r2SCAN with HSE06 band edges gives a Mg_{Cu} center in chalcopyrite AlCuS2 (at the defect's most favorable μ limit) an E_f(q = +1, E_F = E_VBM) of -0.77 eV and an E_f(q = -1, E_F = E_VBM) of 4.43 eV.
r2SCAN with HSE06 band edges predicts that a F_{i} center in monoclinic ZrPO4F (C2/c, No. 15) (at the defect's most favorable μ limit) has an E_f(q = 0, E_F = E_VBM) of 2.54 eV and an E_f(q = -1, E_F = E_VBM) of 3.48 eV.
r2SCAN+rVV10 with HSE06 band edges predicts that N on S's site in TiS3 (P21/m) (site 2e at 0.62 0.25 0.83, in the growth that favours it most) has an E_f(q = 0, E_F = E_VBM) of 2.59 eV and an E_f(q = -1, E_F = E_VBM) of 3.07 eV.
r2SCAN with HSE06 band edges predicts that Cl on O's site in In2Ge2O7 (Fd-3m) (site 48f at 0.42 0.12 0.12, in the growth that favours it most) (remark: further charges may be stable) has an E_f(q = 0, E_F = E_VBM) of 3.28 eV.
r2SCAN+rVV10 with HSE06 band edges gives a Vac_{P} center in tetragonal ordered InAs0.5P0.5 (I-42d, No. 122) (at the defect's most favorable μ limit) (remark: further charges may be stable) an E_f(q = +3, E_F = E_VBM) of 1.40 eV, an E_f(q = +2, E_F = E_VBM) of 1.49 eV, an E_f(q = +1, E_F = E_VBM) of 1.25 eV, an E_f(q = 0, E_F = E_VBM) of 2.00 eV, an E_f(q = -1, E_F = E_VBM) of 2.62 eV and an E_f(q = -2, E_F = E_VBM) of 4.16 eV.
r2SCAN+rVV10 with HSE06 band edges gives Ge on As's site in K3BAs2 (C2/c) (in the growth that favours it most) (remark: further charges may be stable) an E_f(q = 0, E_F = E_VBM) of 1.24 eV and an E_f(q = -1, E_F = E_VBM) of 2.67 eV.
r2SCAN+rVV10 with HSE06 band edges predicts that Al on Zn's site in Zn2TeSe (P-4m2) (in the growth that favours it most) has an E_f(q = +1, E_F = E_VBM) of -0.90 eV, an E_f(q = 0, E_F = E_VBM) of 1.07 eV and an E_f(q = -1, E_F = E_VBM) of 3.67 eV.
r2SCAN with HSE06 band edges predicts that a Li_{Zn} center in triclinic GaZn3AgS5 (P1, No. 1) (1a site, fractional coordinates 0.01, 0.79, 0.41, growth limit where the defect forms most readily) (remark: further charges may be stable) has an E_f(q = +1, E_F = E_VBM) of 1.58 eV, an E_f(q = 0, E_F = E_VBM) of 0.89 eV and an E_f(q = -1, E_F = E_VBM) of 1.27 eV.
r2SCAN+rVV10 with HSE06 band edges gives an Y_{Th} center in orthorhombic ThCuTlSe3 (Cmcm, No. 63) (at the defect's most favorable μ limit) an E_f(q = 0, E_F = E_VBM) of 0.70 eV and an E_f(q = -1, E_F = E_VBM) of 0.73 eV.
r2SCAN with HSE06 band edges gives S on Zn's site in Cd3ZnS4 (P-43m) (in the growth that favours it most) an E_f(q = +3, E_F = E_VBM) of 1.46 eV, an E_f(q = +2, E_F = E_VBM) of 1.16 eV, an E_f(q = +1, E_F = E_VBM) of 1.36 eV, an E_f(q = 0, E_F = E_VBM) of 2.21 eV, an E_f(q = -1, E_F = E_VBM) of 3.92 eV and an E_f(q = -2, E_F = E_VBM) of 6.00 eV.
r2SCAN+rVV10 with HSE06 band edges gives La on Sr's site in SrCaTeSe (R3m) (in the growth that favours it most) an E_f(q = +1, E_F = E_VBM) of -1.80 eV and an E_f(q = 0, E_F = E_VBM) of 0.57 eV.
r2SCAN with HSE06 band edges gives Sn on In's site in AgInS2 (R-3m) (in the growth that favours it most) (remark: further charges may be stable) an E_f(q = +1, E_F = E_VBM) of -0.59 eV.